crystal & space group & theory & result \\
\hline
AuTeI & #14 & vdW-DF-cx & volume of the unit cell 387.2 Å³; number of atoms in the cell 12 \\
Sc3Pt2Au & P4/mmm & PBEsol & volume of the unit cell 107.0 Å³; number of atoms in the cell 6; volume per atom 17.84 Å³ \\
Ni3AgAs3 & #156 & r²SCAN+rVV10 & volume of the unit cell (7 atoms) 105.8 Å³ \\
Mn2AuAl & Fm-3m & r²SCAN & volume of the unit cell 246.2 Å³; number of formula units Z 4; volume per atom 15.39 Å³ \\
K2BaMgP2 & P-4m2 & HSE06 & volume of the unit cell (6 atoms) 195.1 Å³; volume per atom 32.52 Å³ \\
NbWCN & #31 & r²SCAN & volume of the unit cell (Z = 2) 85.36 Å³ \\
carbon dioxide & #154 & PET-MAD-S 1.6 (machine-learned potential) & volume of the unit cell (9 atoms) 63.91 Å³; volume per atom 7.102 Å³ \\
YGa4N5 & R-3m & PBE & volume of the unit cell (hexagonal axes, 30 atoms) 326.9 Å³ \\
BaCaS4 & P2/c & MACE-MPA-0 (machine-learned potential) & volume of the unit cell 324.1 Å³; number of atoms in the cell 12 \\
Ag2AlSn3Ge3 & #164 & r²SCAN & volume of the unit cell (Z = 8) 1793 Å³ \\
Pb8Se3S5 & #10 & LAK & volume of the unit cell 468.8 Å³; number of formula units Z 1 \\
La2GdO3 & #164 & r²SCAN & volume of the unit cell (6 atoms) 97.14 Å³; volume per atom 16.19 Å³ \\